| formula | symmetry | method | result |
|---|---|---|---|
| orthorhombic ScMgGe | Pnma, No. 62 | DFT-r2SCAN | NN Mg–Ge separation 2.69 angstrom; NN Sc–Ge separation 2.85 angstrom |
| rhombohedral TaNb2VSe8 | R3m, No. 160 | r²SCAN+rVV10 | NN V–Se separation 2.52 angstrom; NN Ta–Se separation 2.59 angstrom; NN Nb–Se separation 2.60 angstrom |
| rhombohedral NiPdF6 | R-3, No. 148 | r²SCAN+U | NN Pd–F separation 1.92 angstrom; NN Ni–F separation 1.99 angstrom |
| cubic perovskite RbPdF3 | - | DFT-r2SCAN | NN Pd–F separation 2.15 angstrom; NN Rb–F separation 3.04 angstrom |
| orthorhombic LaY5Mg6 | Cmmm, No. 65 | DFT-r2SCAN | NN Y–Mg separation 3.26 angstrom; NN La–Mg separation 3.35 angstrom |
| Mn2SiO3(OH)2·H2O | Pca21 | r²SCAN+U+rVV10 | NN H–O separation 0.97 angstrom; NN Si–O separation 1.61 angstrom; NN Mn–O separation 2.11 angstrom |
| orthorhombic RbFe2Se3 | Cmcm, No. 63 | r²SCAN+rVV10 | NN Fe–Se separation 2.34 angstrom; NN Rb–Se separation 3.57 angstrom |
| orthorhombic K3NaSe4 | Immm, No. 71 | r²SCAN+rVV10 | first-neighbor distance r(Se–Se) 2.40 angstrom; NN Na–Se separation 2.84 angstrom; NN K–Se separation 3.30 angstrom |